First-principles data

V3AlN (Cmcm, orthorhombic) | r²SCAN | conventional cell volume (Z = 4) 238.8 Å³
CaIn7 (Fm-3m, cubic) | r²SCAN | cell volume V 837.1 Å³ | number of atoms in the cell 32
YPd3Au2 (Cmmm, orthorhombic) | r²SCAN+SOC | conventional cell volume 223.4 Å³ | number of atoms in the cell 12 | volume per atom 18.62 Å³
Lu3O4F (C2/c, monoclinic) | r²SCAN | unit cell volume (Z = 4) 441.9 Å³
Li3AuC4 (I4/mmm, tetragonal) | r²SCAN | unit cell volume 239.0 Å³ | number of atoms in the cell 16
RuOsTe4 (P2_1/c, monoclinic) | r²SCAN | cell volume V (Z = 2) 267.0 Å³
LaCu2Zn3 (P6/mmm, hexagonal) | r²SCAN | cell volume (Z = 1) 100.9 Å³
γ-dimagnesium silicate | GAM | cell volume (56 atoms) 537.9 Å³
RbTe2 (I4/mmm) | r²SCAN+rVV10 | unit-cell volume (Z = 2) 238.8 Å³
VO2 (Pbca) | r²SCAN | cell volume (24 atoms) 244.3 Å³
β-AgI (P63mc) | GFN1-xTB (tight binding) | unit-cell volume 143.9 Å³ | number of atoms in the cell 4
Ga3AsP2O12 (C2, monoclinic) | r²SCAN | unit cell volume 473.9 Å³ | number of formula units Z 2
Pt2NiSn (P4/mmm, tetragonal) | r²SCAN | unit cell volume (4 atoms) 60.72 Å³ | volume per atom 15.18 Å³
Ca2PtGaO6 (P2_1/c, monoclinic) | r²SCAN | volume of the unit cell (Z = 2) 224.4 Å³
K2IClF2 (I4mm, tetragonal) | r²SCAN0 | cell volume 300.9 Å³ | number of atoms in the cell 12 | volume per atom 25.07 Å³
Sr2Ag2Zn15 (R-3m, rhombohedral) | r²SCAN | volume of the unit cell (hexagonal axes, Z = 3) 961.0 Å³